crystal & space group & system & functional & remark & result \\
\hline
CuTl2PbN6O12 & Fmmm, No. 69 & - & TM & - & density of electronic states g(E) within roughly 0.4 eV on either side of the Fermi level 0.229 states/eV per atom; largest local spin magnetic moment μ_spin 0.002 μ_B \\
Ti4NbCo & P4/mmm, No. 123 & - & DFT-r2SCAN & - & density of electronic states g(E) within roughly 0.4 eV on either side of the Fermi level 1.075 states/eV per atom; spin polarisation in the vicinity of the Fermi level 2.92 %; largest local spin magnetic moment μ_spin 1.175 μ_B \\
Ba4GeP & P4/mmm & neutral Ba vacancy, 24-atom cell & WC & doubtful: the average over energy may be far from the value at the Fermi level itself, and can even change the other way & density of electronic states g(E) within roughly 0.4 eV on either side of the Fermi level 0.714 states/eV per atom \\
Mg14InBi & P-6m2, No. 187 & - & GAM & - & density of electronic states g(E) within roughly 0.4 eV on either side of the Fermi level 0.450 states/eV per atom \\
Sc4Pt2AgZn & R-3m & - & r2SCAN+SOC & - & density of electronic states g(E) within roughly 0.4 eV on either side of the Fermi level 0.580 states/eV per atom \\
Zr5P2Se4 & C2/m, No. 12 & neutral Se vacancy (6-fold site), 33-atom cell & HSE12s & - & density of electronic states g(E) within roughly 0.4 eV on either side of the Fermi level 0.382 states/eV per atom \\
TaPt4S7Se3 & P3m1, No. 156 & +4.5% shear strain between [1-100] and [0001] & HSE06+D3(BJ) & - & density of electronic states g(E) within roughly 0.4 eV on either side of the Fermi level 0.117 states/eV per atom \\
P4Se3O4 & Amm2, No. 38 & - & DFT-PBEsol & - & density of electronic states g(E) within roughly 0.4 eV on either side of the Fermi level 0.273 states/eV per atom \\
CaCu2As2 & Cmme, No. 67 & Cu-site Co (5-fold site), 1 in 12 & DFT-PBEsol & - & density of electronic states g(E) within roughly 0.4 eV on either side of the Fermi level 0.319 states/eV per atom \\
cubic Laves phase YCo2 & - & Y-site Zr, 1 in 8 & DFT-r2SCAN & - & density of electronic states g(E) within roughly 0.4 eV on either side of the Fermi level 0.819 states/eV per atom; spin polarisation in the vicinity of the Fermi level -51.80 %; total spin moment per cell 15.47 μ_B; largest local spin magnetic moment μ_spin 1.378 μ_B \\
Rh2CuAl3 & P2/m, No. 10 & - & DFT-r2SCAN & doubtful: the cells may differ in a second way, such as a distortion that only some of them made, so their differences needn't come from the stated change & density of electronic states g(E) within roughly 0.4 eV on either side of the Fermi level 0.370 states/eV per atom \\
W2O2Cl5F & C2/m & - & DFT (LDA) & - & density of electronic states g(E) within roughly 0.4 eV on either side of the Fermi level 0.620 states/eV per atom \\